{"formula": "ordered PtS1.25Se0.75", "sg": "Pm", "xc": "r²SCAN+D3(BJ)", "cell volume V [Å³]": 235.0, "number of atoms in the cell": 12}
{"formula": "TiW3CN3", "sg": "P4mm", "xc": "DFT-r2SCAN", "cell volume V (8 atoms) [Å³]": 81.84}
{"formula": "CaTiS3", "sg": "I4/mcm", "xc": "DFT-PBEsol", "volume of the conventional unit cell [Å³]": 388.9, "number of formula units Z": 4}
{"formula": "V2MoFe", "sg": "Fm-3m", "xc": "OFR2", "volume of the conventional unit cell [Å³]": 203.6, "number of formula units Z": 4, "volume per atom [Å³]": 12.72}